Computed values

Task: estimate the r2SCAN result for tetragonal La₂VPt₃Si₄ (P-4m2, No. 115).
Answer: plasma energy 1.85 eV, root mean square (RMS) electron velocity on the Fermi surface 3.61 ×10⁵ m/s, product of resistivity and mean free path 58.1 ×10⁻¹⁶ Ω m², smallest intraband plasma frequency 0.78 eV, highest plasma frequency ω_p in any direction 2.19 eV and ρλ along the most favorable axis 41.8 ×10⁻¹⁶ Ω m²

Q: What does r2SCAN give for monoclinic LiBa₂NpO₆ (C2/m, No. 12)?
A: The hole effective mass along b is 3.2 m0, the valence-band hole effective mass at an angle of 8° to a is 4.0 m0 and the effective hole mass along a direction tilted 8° from the normal to the a–b plane is 4.3 m0.

Task: estimate the r2SCAN shifted to the HSE06 gap result for orthorhombic Ag₂MnGeS₄ (Pna2₁, No. 33).
Answer: refractive index along the a axis at 589 nm 2.61, refractive index n_b at 589 nm 2.62 and n_c(589 nm) 2.65

Task: estimate the r2SCAN+rVV10 result for tetragonal AgAlGeSe₄ (I-4, No. 82).
Answer: formation energy from the elements -0.54 eV/atom